We ran DFT (r2SCAN) on NpIn3 [Pm-3m, no. 221] and found that its Np 6d partial density of states at the Fermi level per eV per Np atom is 0.51, its Np 5f partial density of states at the Fermi level per eV per Np atom is 0.66, its In 5s partial density of states at the Fermi level per eV per In atom is 0.083 and its In 5p partial density of states at the Fermi level per eV per In atom is 0.22. We ran DFT (r2SCAN) on Dy2PtAl6Si4 [R-3m, no. 166] and found that its Dy 5d partial density of states at the Fermi level per eV per Dy atom is 0.40, its Pt 5d partial density of states at the Fermi level per eV per Pt atom is 0.077, its Al 3p partial density of states at the Fermi level per eV per Al atom is 0.13 and its Si 3p partial density of states at the Fermi level per eV per Si atom is 0.12. When Sc2MnZnC [P4/mmm, no. 123] is calculated with DFT (r2SCAN), the Sc 3d partial density of states at the Fermi level per eV per Sc atom is 0.72, the Mn 3d partial density of states at the Fermi level per eV per Mn atom is 0.49, the Zn 3d partial density of states at the Fermi level per eV per Zn atom is 0.016 and the C 2p partial density of states at the Fermi level per eV per C atom is 0.082. We ran DFT (r2SCAN) on BaCu2Ga2Al [Cmcm] and found that its Ba 5d partial density of states at the Fermi level per eV per Ba atom is 0.33, its Cu 3d partial density of states at the Fermi level per eV per Cu atom is 0.075, its Ga 4s partial density of states at the Fermi level per eV per Ga atom is 0.022, its Ga 4p partial density of states at the Fermi level per eV per Ga atom is 0.30 and its Al 3p partial density of states at the Fermi level per eV per Al atom is 0.13. When K4Ag3Br10 [I4/mmm, no. 139] is calculated with r2SCAN+rVV10, the Ag 4d partial density of states at the Fermi level per eV per Ag atom is 0.43 and the Br 4p partial density of states at the Fermi level per eV per Br atom is 0.34. We ran DFT (r2SCAN) on YNiB4 [Cmmm] and found that its Y 4d partial density of states at the Fermi level per eV per Y atom is 0.32, its Ni 3d partial density of states at the Fermi level per eV per Ni atom is 0.81 and its B 2p partial density of states at the Fermi level per eV per B atom is 0.19. When Mg3AuZn [Imma, no. 74] is calculated with DFT (r2SCAN), the Au 5d partial density of states at the Fermi level per eV per Au atom is 0.033 and the Zn 3d partial density of states at the Fermi level per eV per Zn atom is 0.004. We ran DFT (r2SCAN) on Mg2CuGa8 [P4/mmm] and found that its Cu 3d partial density of states at the Fermi level per eV per Cu atom is 0.11, its Ga 4s partial density of states at the Fermi level per eV per Ga atom is 0.12 and its Ga 4p partial density of states at the Fermi level per eV per Ga atom is 0.29. When Ca3Pt2Si4 [C2/m, no. 12] is calculated with DFT (r2SCAN), the Ca 3d partial density of states at the Fermi level per eV per Ca atom is 0.21, the Pt 5d partial density of states at the Fermi level per eV per Pt atom is 0.17 and the Si 3p partial density of states at the Fermi level per eV per Si atom is 0.25. We ran DFT (r2SCAN) on La4AgSnO [Cmcm, no. 63] and found that its La 5d partial density of states at the Fermi level per eV per La atom is 0.65, its La 4f partial density of states at the Fermi level per eV per La atom is 0.065, its Ag 4d partial density of states at the Fermi level per eV per Ag atom is 0.036, its Sn 5s partial density of states at the Fermi level per eV per Sn atom is 0.006, its Sn 5p partial density of states at the Fermi level per eV per Sn atom is 0.10 and its O 2p partial density of states at the Fermi level per eV per O atom is 0.020. We ran DFT (r2SCAN) on Zr2VPt9 [P4/mmm, no. 123] and found that its Zr 4d partial density of states at the Fermi level per eV per Zr atom is 0.12, its V 3d partial density of states at the Fermi level per eV per V atom is 0.86 and its Pt 5d partial density of states at the Fermi level per eV per Pt atom is 0.34. When Sr5Cr5O14 [R-3m, no. 166] is calculated with r2SCAN+U, the Sr 4d partial density of states at the Fermi level per eV per Sr atom is 0.043, the Cr 3d partial density of states at the Fermi level per eV per Cr atom is 0.91 and the O 2p partial density of states at the Fermi level per eV per O atom is 0.31.